DFT results

Formula  Space group  System  observed  Theory  Remark  Result
Ru2YHoB4  Pmc21  -  -  DFT (r2SCAN)  4f moments left out  magnetization M 0.00 μ_B/atom
TiP-type HfAs  -  -  -  DFT (r2SCAN)  -  root-mean-square displacement of hafnium along the c axis at 298 K 0.063 Å; rms thermal displacement of Hf atoms normal to the c axis at 298 K 0.075 Å; root-mean-square displacement of arsenic along the c axis at 298 K 0.069 Å; rms thermal displacement of As atoms normal to the c axis at 298 K 0.066 Å
OsK2Br6  C2/m  -  -  DFT (r2SCAN)  -  calculated E_gap 0.18 eV
CuLaOTe  P4/nmm  -  -  HSE06+D3  -  formation energy from the elements -2.12 eV/atom
K3Cu(CN)4  R3c  -  -  DFT (r2SCAN)  -  Fröhlich coupling constant α for electrons 11.5; mean polar LO phonon energy 21 meV
NbTaO5  Cm  [001]–[010] shear strain: +4.5%  -  DFT (r2SCAN)  doubtful: it relaxed to a cell whose proportions differ from the given one's by over 8%  energy difference ΔE with respect to the unstrained lattice 2.351 meV atom⁻¹; shear stress 0.949 GPa
UGaSrO5  C2/c  -  -  hybrid DFT (HSE06)  -  calculated E_gap 3.93 eV
Ga2PtRh3  P2/m  biaxially strained by +3% in the (001) plane  -  DFT (r2SCAN)  -  lowest zone-centre optic mode frequency (negative when imaginary) 61.47 1/cm
Y6AsTe2Se3  C2/m  -  -  r²SCAN+rVV10  -  wavelength of the reflectance dip 460 nm; reflectance at the dip 17 %
Sn2Li2La3  Immm  biaxially strained by +2.4% in the (001) plane  -  DFT (PBEsol)  -  atomic volume 29.0 Å³ per atom
GdOAt  P4/nmm  -  -  hybrid DFT (HSE06)  -  calculated E_gap 3.65 eV
ZrTe2  P-3c1  -  -  r²SCAN+rVV10  -  sliding barrier ΔE_slide 0.40 meV/Å²; interlayer sliding barrier (at the harder gap if there are two) 0.40 meV/Å²
Sr2Pt3O8  R-3m  -  -  DFT (r2SCAN)  -  ΔE_hull 0.0 meV atom⁻¹; cohesive energy 4.83 eV/atom; ρ 7.93 g cm⁻³; DFT+SOC formation energy -1.513 eV/atom
ZrS  P4/nmm  Cl substituting for S, 1 in 16  -  DFT (LDA)  doubtful: it includes the strain energy of another functional's geometry  ΔE_sub 1.46 eV
P-6m2 WC(10-11) on R3m MoS2(0001)  -  -  -  r²SCAN+rVV10  -  closest atomic contact across the interface 2.42 Å; interface dipole (ID) -0.63 eV
kotulskite (PdTe)  P63/mmc  (10-10) slab, 14.4 Å thick film  -  SCAN+rVV10  -  WF 4.90 eV
InCu2Li6  Immm  -  -  BLYP  doubtful: it includes the strain energy of another functional's geometry  formation energy from the elements -0.15 eV/atom
Rb6OSe2  P-3m1  -  -  r²SCAN+rVV10 shifted to the HSE06 gap  -  RI (long-wavelength limit) 1.89; ε∞ 3.58; RI at 589 nm 1.98; birefringence Δn at long wavelengths 0.021; 589 nm birefringence 0.033; direct optical absorption onset E_onset at 1 μm⁻¹ 2.75 eV
ZnIr2Hf3  Cmmm  -  -  DFT (r2SCAN)  -  single-crystal elastic constant C11 259 GPa; single-crystal elastic constant C12 111 GPa; single-crystal elastic constant C13 155 GPa; single-crystal elastic constant C22 278 GPa; single-crystal elastic constant C23 163 GPa; single-crystal elastic constant C33 250 GPa
K3LaU2Se6  C2/m  -  -  r²SCAN+rVV10  -  ΔE_hull 1 meV atom⁻¹; cohesive energy 4.72 eV/atom; ρ 5.41 g cm⁻³; DFT+SOC formation energy -1.766 eV/atom
AlNi  Pmmn  -  -  PET-MAD-S 1.6 (machine-learned potential)  -  lowest zone-centre optic mode frequency (negative when imaginary) 152.4 1/cm
GaN–a-HfO2 interface  -  -  the interface of GaN with HfO2: valence band offset 0.5 eV (GaN's edge is the higher, ALD HfO2, XPS)  r²SCAN with hybrid band edges  a learned potential made the glass  valence-band offset ΔEv (barrier for holes) 1.02 eV
Sr3LaB3O9  R-3  -  -  r²SCAN+U ΔSCF, scaled to measurement  -  estimated energy of the first Ce³⁺ 4f–5d absorption band 2.67 eV
BiHg8  P-1  -  -  r²SCAN+rVV10  -  formation energy from the elements 0.02 eV/atom
pyrochlore Ti2Y2O7  -  electron carriers  -  HSE06 with spin–orbit coupling  -  thermoelectric power at 600 K and a carrier density of 1e+18 cm⁻³ -693 μV/K; thermoelectric power at 600 K and a carrier density of 1e+19 cm⁻³ -495 μV/K; thermoelectric power at 600 K and a carrier density of 1e+20 cm⁻³ -305 μV/K; thermoelectric power at 600 K and a carrier density of 1e+21 cm⁻³ -159 μV/K
Sr3Mo on top of a-ZrO2  -  -  -  r²SCAN with HSE06 band edges  a learned potential made the glass; doubtful  hole injection barrier 4.312 eV
anti-NiAs-type RhB  -  -  -  DFT (r2SCAN)  -  total e–ph coupling constant 0.16; partial λ of the lowest three phonon branches relative to λ_tot 52 %; superconducting Tc 0.00 K; Tc (anisotropic) 0.00 K; Sommerfeld constant γ including the electron-phonon factor (1 + λ) 0.69 mJ/(K² mol of formula units); sum of the spin-up and spin-down DOS at the Fermi energy 0.13 per eV per atom
NaTl-type LiGa(111) on a C15 YNi2(111) substrate  -  -  -  r²SCAN+rVV10  -  ideal work of separation (W_sep) 2.31 J m-2; closest atomic contact across the interface 2.36 Å
Ir3Be on amorphous HfSiO4  -  -  -  DFT (r2SCAN)  a learned potential made the glass  vacuum WF of the gate electrode with the dielectric removed 4.55 eV; unrelaxed W_sep 1.80 J m-2
As0.21Sb0.46Se0.33 glass  -  -  -  r²SCAN with HSE06's shift  a learned potential made the glass  refractive index at a wavelength of 1550 nm 4.639
CsZn4(BO3)3  P2/c  -  -  DFT (r2SCAN)  -  ΔE_hull 2 meV atom⁻¹; cohesive energy 5.12 eV/atom; ρ 4.26 g cm⁻³
V2TiB  Cmcm  -  -  DFT (r2SCAN)  -  single-crystal elastic constant C11 345 GPa; single-crystal elastic constant C12 106 GPa; single-crystal elastic constant C13 130 GPa; single-crystal elastic constant C22 348 GPa; single-crystal elastic constant C23 124 GPa; single-crystal elastic constant C33 332 GPa